Mg1 Pt2 Sc3 (P4/mmm) / r²SCAN / volume of the unit cell (6 atoms) 115.6 Å³ / volume per atom 19.27 Å³
C1 Ge3 Nb1 Si3 (Amm2) / HSE06 / volume of the unit cell (16 atoms) 248.4 Å³